Computed values

Sr2CrSnO6 (space group P4/mmm) by r2SCAN+U => separation of the two highest valence bands in the VBM spin channel 0.13 eV
Bi2CuO4 (space group I4cm) by r2SCAN => separation of the two highest valence bands in the VBM spin channel 0.72 eV
TlMnCl4 (space group Cccm) by r2SCAN+U+rVV10 => separation of the two highest valence bands in the VBM spin channel 0.00 eV
FrMn(SeO4)2 (space group C2/m) by r2SCAN+U => separation of the two highest valence bands in the VBM spin channel 0.58 eV
BaSrCoO4 (space group P2_1/m) by r2SCAN+U => separation of the two highest valence bands in the VBM spin channel 0.00 eV
Be3Mn4Ge3O12Se (space group P-43n) by r2SCAN+U => separation of the two highest valence bands in the VBM spin channel 0.00 eV
NiCr3O6 (space group R3) by r2SCAN+U => separation of the two highest valence bands in the VBM spin channel 0.00 eV
CeHICl (space group P6_3mc) by r2SCAN+rVV10 => separation of the two highest valence bands in the VBM spin channel 0.00 eV, depth of the opposite-spin valence-band top below the VBM 1.69 eV
NiScF6 (space group R-3) by r2SCAN+U => separation of the two highest valence bands in the VBM spin channel 0.04 eV
Tl2CeAcSe4 (space group P2/m) by r2SCAN+rVV10 => separation of the two highest valence bands in the VBM spin channel 0.57 eV, depth of the opposite-spin valence-band top below the VBM 0.57 eV
BaNd2CoO5 (space group Immm) by r2SCAN+U => separation of the two highest valence bands in the VBM spin channel 0.22 eV
K2MnSe2 (space group Ibam) by r2SCAN+rVV10 => separation of the two highest valence bands in the VBM spin channel 0.01 eV